Calculated properties

Calculations on holes in beta-GaO(OH) (Pmn21) with r2SCAN+SOC yield a thermoelectric power (TEP) at room temperature with doping of 1e+18 per cubic centimetre of 729 μV/K, a thermoelectric power (TEP) at room temperature with doping of 1e+19 per cubic centimetre of 531 μV/K, a thermoelectric power (TEP) at room temperature with doping of 1e+20 per cubic centimetre of 334 μV/K and a thermoelectric power (TEP) at room temperature with doping of 1e+21 per cubic centimetre of 144 μV/K. Calculations on n-type conduction in tetragonal PbTeO3 with HSE06+SOC yield a thermoelectric power (TEP) at room temperature with doping of 1e+18 per cubic centimetre of -558 μV/K, a thermoelectric power (TEP) at room temperature with doping of 1e+19 per cubic centimetre of -363 μV/K, a thermoelectric power (TEP) at room temperature with doping of 1e+20 per cubic centimetre of -190 μV/K and a thermoelectric power (TEP) at room temperature with doping of 1e+21 per cubic centimetre of -61 μV/K. Calculations on n-type conduction in Al2Te5 (#87) with HSE06+SOC yield a thermoelectric power (TEP) at room temperature with doping of 1e+18 per cubic centimetre of -421 μV/K, a thermoelectric power (TEP) at room temperature with doping of 1e+19 per cubic centimetre of -236 μV/K, a thermoelectric power (TEP) at room temperature with doping of 1e+20 per cubic centimetre of -115 μV/K and a thermoelectric power (TEP) at room temperature with doping of 1e+21 per cubic centimetre of -62 μV/K. With r2SCAN+SOC, we obtain for n-type conduction in wurtzite CdO (remark: The undoped crystal's own electrons and holes change the coefficient by 10 μV/K or more up to 10¹⁸ per cm³ at 600 K and up to 10¹⁹ at 900 K, and the second set's often at heavier doping and lower temperature too. Those values hang on the gap, and on giving electrons and holes the same relaxation time. r2SCAN usually makes a gap too narrow. HSE06 gives these bands a gap of 1.10 eV) a thermoelectric power (TEP) at room temperature with doping of 1e+18 per cubic centimetre of -159 μV/K and a thermoelectric power (TEP) at room temperature with doping of 1e+19 per cubic centimetre of -61 μV/K. Calculations on holes in trigonal Te (P3121) with r2SCAN+SOC (remark: The undoped crystal's own electrons and holes change the coefficient by 10 μV/K or more up to 10¹⁸ per cm³ at 300 K, up to 10¹⁹ at 600 K and up to 10²⁰ at 900 K, and the second set's often at heavier doping and lower temperature too. Those values hang on the gap, and on giving electrons and holes the same relaxation time. r2SCAN usually makes a gap too narrow. HSE06 gives these bands a gap of 0.37 eV) yield a thermoelectric power (TEP) at room temperature with doping of 1e+18 per cubic centimetre of 288 μV/K, a thermoelectric power (TEP) at room temperature with doping of 1e+19 per cubic centimetre of 168 μV/K, a thermoelectric power (TEP) at room temperature with doping of 1e+20 per cubic centimetre of 108 μV/K and a thermoelectric power (TEP) at room temperature with doping of 1e+21 per cubic centimetre of 49 μV/K. Calculations on electrons in BiZn2VO6 (P-1) with HSE06+SOC yield a thermoelectric power (TEP) at room temperature with doping of 1e+18 per cubic centimetre of -730 μV/K, a thermoelectric power (TEP) at room temperature with doping of 1e+19 per cubic centimetre of -532 μV/K, a thermoelectric power (TEP) at room temperature with doping of 1e+20 per cubic centimetre of -334 μV/K and a thermoelectric power (TEP) at room temperature with doping of 1e+21 per cubic centimetre of -139 μV/K. Calculations on hole-type charge carriers in Ag2W2O7 (#2) with r2SCAN+SOC yield a thermoelectric power (TEP) at room temperature with doping of 1e+18 per cubic centimetre of 672 μV/K, a thermoelectric power (TEP) at room temperature with doping of 1e+19 per cubic centimetre of 474 μV/K, a thermoelectric power (TEP) at room temperature with doping of 1e+20 per cubic centimetre of 278 μV/K and a thermoelectric power (TEP) at room temperature with doping of 1e+21 per cubic centimetre of 96 μV/K. Calculations on hole-type charge carriers in SrSc2O4 (#62) with HSE06+SOC yield a thermoelectric power (TEP) at room temperature with doping of 1e+18 per cubic centimetre of 666 μV/K, a thermoelectric power (TEP) at room temperature with doping of 1e+19 per cubic centimetre of 468 μV/K, a thermoelectric power (TEP) at room temperature with doping of 1e+20 per cubic centimetre of 276 μV/K and a thermoelectric power (TEP) at room temperature with doping of 1e+21 per cubic centimetre of 104 μV/K. With r2SCAN+SOC, we obtain for hole-type charge carriers in La2Ag2O2SeS (#99) a thermoelectric power (TEP) at room temperature with doping of 1e+18 per cubic centimetre of 480 μV/K, a thermoelectric power (TEP) at room temperature with doping of 1e+19 per cubic centimetre of 289 μV/K, a thermoelectric power (TEP) at room temperature with doping of 1e+20 per cubic centimetre of 142 μV/K and a thermoelectric power (TEP) at room temperature with doping of 1e+21 per cubic centimetre of 50 μV/K. Calculations on n-type conduction in CaZnTi2O6 (#15) with HSE06+SOC yield a thermoelectric power (TEP) at room temperature with doping of 1e+18 per cubic centimetre of -737 μV/K, a thermoelectric power (TEP) at room temperature with doping of 1e+19 per cubic centimetre of -539 μV/K, a thermoelectric power (TEP) at room temperature with doping of 1e+20 per cubic centimetre of -341 μV/K and a thermoelectric power (TEP) at room temperature with doping of 1e+21 per cubic centimetre of -147 μV/K. With r2SCAN+SOC, we obtain for holes in WMo2S6 (P3m1) (remark: The undoped crystal's own electrons and holes change the coefficient by 10 μV/K or more up to 10¹⁸ per cm³ at 900 K, and the second set's often at heavier doping and lower temperature too. Those values hang on the gap, and on giving electrons and holes the same relaxation time. r2SCAN usually makes a gap too narrow. HSE06 gives these bands a gap of 1.45 eV) a thermoelectric power (TEP) at room temperature with doping of 1e+18 per cubic centimetre of 460 μV/K, a thermoelectric power (TEP) at room temperature with doping of 1e+19 per cubic centimetre of 265 μV/K, a thermoelectric power (TEP) at room temperature with doping of 1e+20 per cubic centimetre of 94 μV/K and a thermoelectric power (TEP) at room temperature with doping of 1e+21 per cubic centimetre of 28 μV/K. Calculations on hole-type charge carriers in Ag2HgSnSe2S2 (#42) with r2SCAN+SOC (remark: The undoped crystal's own electrons and holes change the coefficient by 10 μV/K or more up to 10¹⁹ per cm³ at 300 K, up to 10²⁰ at 600 K and up to 10²⁰ at 900 K, and the second set's often at heavier doping and lower temperature too. Those values, of which some even have their sign reversed, hang on the gap, and on giving electrons and holes the same relaxation time. r2SCAN usually makes a gap too narrow. HSE06 gives these bands a gap of 0.59 eV) yield a thermoelectric power (TEP) at room temperature with doping of 1e+18 per cubic centimetre of 6 μV/K, a thermoelectric power (TEP) at room temperature with doping of 1e+19 per cubic centimetre of 247 μV/K, a thermoelectric power (TEP) at room temperature with doping of 1e+20 per cubic centimetre of 134 μV/K and a thermoelectric power (TEP) at room temperature with doping of 1e+21 per cubic centimetre of 80 μV/K. Calculations on n-type conduction in paraelectric SrBi2Ta2O9 (#139) with r2SCAN+SOC yield a thermoelectric power (TEP) at room temperature with doping of 1e+18 per cubic centimetre of -523 μV/K, a thermoelectric power (TEP) at room temperature with doping of 1e+19 per cubic centimetre of -328 μV/K, a thermoelectric power (TEP) at room temperature with doping of 1e+20 per cubic centimetre of -156 μV/K and a thermoelectric power (TEP) at room temperature with doping of 1e+21 per cubic centimetre of -29 μV/K. With r2SCAN+SOC, we obtain for electrons in Sr4SnSe5 (I4) a thermoelectric power (TEP) at room temperature with doping of 1e+18 per cubic centimetre of -637 μV/K, a thermoelectric power (TEP) at room temperature with doping of 1e+19 per cubic centimetre of -438 μV/K, a thermoelectric power (TEP) at room temperature with doping of 1e+20 per cubic centimetre of -237 μV/K and a thermoelectric power (TEP) at room temperature with doping of 1e+21 per cubic centimetre of -42 μV/K. With HSE06+SOC, we obtain for holes in LaHfTaO6 (P-31c) a thermoelectric power (TEP) at room temperature with doping of 1e+18 per cubic centimetre of 700 μV/K, a thermoelectric power (TEP) at room temperature with doping of 1e+19 per cubic centimetre of 502 μV/K, a thermoelectric power (TEP) at room temperature with doping of 1e+20 per cubic centimetre of 305 μV/K and a thermoelectric power (TEP) at room temperature with doping of 1e+21 per cubic centimetre of 120 μV/K. With HSE06+SOC, we obtain for n-type conduction in rucklidgeite (PbBi2Te4) a thermoelectric power (TEP) at room temperature with doping of 1e+18 per cubic centimetre of -157 μV/K, a thermoelectric power (TEP) at room temperature with doping of 1e+19 per cubic centimetre of -109 μV/K and a thermoelectric power (TEP) at room temperature with doping of 1e+20 per cubic centimetre of -31 μV/K.